{"formula": "Rb2UOs3O12", "sg": "C2", "xc": "r²SCAN", "energy above hull (E_hull) [meV per atom]": 0.0, "cohesive energy [eV per atom]": 5.45, "DOS at EF [per eV per atom]": 0.33, "γ_bare [mJ/(mol K²)]": 13.9, "volumetric mass density [g/cm³]": 7.00, "formation energy with SOC [eV per atom]": -1.840}